## tetragonal GeB₄Se₄ (space group I4̄)
TASK results
computed excess of the least direct gap over the band gap in TASK: 1.08 eV